- In₅Zn (P-6m2, No. 187): r2SCAN meta-GGA interband contribution to ε2 at 3 eV 2.9, interband contribution to ε2 at 5 eV 0.77
- Au₃Ga₄La₂Pt (P-4m2, No. 115): r2SCAN meta-GGA interband contribution to ε2 at 0.5 eV 98, interband contribution to ε2 at 0.75 eV 49, interband contribution to ε2 at 1 eV 36, interband contribution to ε2 at 1.25 eV 23, interband contribution to ε2 at 1.5 eV 21, interband contribution to ε2 at 2 eV 17
- In₂MgSn₂ (P4/mbm, No. 127): r2SCAN meta-GGA interband contribution to ε2 at 3 eV 9.9, interband contribution to ε2 at 5 eV 2.0
- La₂Pd₅Si₂ (P4/mmm, No. 123): r2SCAN meta-GGA interband contribution to ε2 at 3 eV 9.6, interband contribution to ε2 at 5 eV 9.7
- Ta2Se (C2/m): r2SCAN meta-GGA interband contribution to ε2 at 0.5 eV 78, interband contribution to ε2 at 0.75 eV 52, interband contribution to ε2 at 1 eV 36, interband contribution to ε2 at 1.25 eV 32, interband contribution to ε2 at 1.5 eV 26, interband contribution to ε2 at 2 eV 20
- Mg2CrTiN4 (P2/m): r2SCAN meta-GGA interband contribution to ε2 at 3 eV 11, interband contribution to ε2 at 5 eV 7.3
- CTiV₃ (Pnma, No. 62): r2SCAN meta-GGA interband contribution to ε2 at 0.5 eV 90, interband contribution to ε2 at 0.75 eV 53, interband contribution to ε2 at 1 eV 41, interband contribution to ε2 at 1.25 eV 37, interband contribution to ε2 at 1.5 eV 30, interband contribution to ε2 at 2 eV 24
- TiNb14Sn (P4/mmm): r2SCAN meta-GGA interband contribution to ε2 at 3 eV 19, interband contribution to ε2 at 5 eV 16
- Ge₂Pd₃Pt₃ (Pmmm, No. 47): r2SCAN meta-GGA interband contribution to ε2 at 0.5 eV 19, interband contribution to ε2 at 0.75 eV 22, interband contribution to ε2 at 1 eV 25, interband contribution to ε2 at 1.25 eV 28, interband contribution to ε2 at 1.5 eV 29, interband contribution to ε2 at 2 eV 44
- GeIrSr₂ (Amm2, No. 38): r2SCAN meta-GGA interband contribution to ε2 at 0.5 eV 20, interband contribution to ε2 at 0.75 eV 18, interband contribution to ε2 at 1 eV 14, interband contribution to ε2 at 1.25 eV 15, interband contribution to ε2 at 1.5 eV 16, interband contribution to ε2 at 2 eV 16
- MgZrRh (Pnma): r2SCAN meta-GGA interband contribution to ε2 at 3 eV 14, interband contribution to ε2 at 5 eV 10
- GeLa₆P₂Se₃ (C2/m, No. 12): r2SCAN+rVV10 interband contribution to ε2 at 3 eV 7.0, interband contribution to ε2 at 5 eV 7.7
- Al₄Au₃PtY₂ (P-4m2, No. 115): r2SCAN meta-GGA interband contribution to ε2 at 3 eV 8.3, interband contribution to ε2 at 5 eV 7.3
- CuPd₃Zn₂ (P4/mmm, No. 123): r2SCAN meta-GGA interband contribution to ε2 at 0.5 eV 33, interband contribution to ε2 at 0.75 eV 23, interband contribution to ε2 at 1 eV 20, interband contribution to ε2 at 1.25 eV 19, interband contribution to ε2 at 1.5 eV 19, interband contribution to ε2 at 2 eV 14
- Ba₂DyO₆Re (Fm-3m, No. 225): r2SCAN meta-GGA interband contribution to ε2 at 0.5 eV 0.50, interband contribution to ε2 at 0.75 eV 0.03, interband contribution to ε2 at 1 eV 0.04, interband contribution to ε2 at 1.25 eV 3.2, interband contribution to ε2 at 1.5 eV 7.1, interband contribution to ε2 at 2 eV 0.02
- In₂Pd₃Zn (P4/mmm, No. 123): r2SCAN meta-GGA interband contribution to ε2 at 0.5 eV 49, interband contribution to ε2 at 0.75 eV 26, interband contribution to ε2 at 1 eV 12, interband contribution to ε2 at 1.25 eV 5.0, interband contribution to ε2 at 1.5 eV 2.9, interband contribution to ε2 at 2 eV 3.2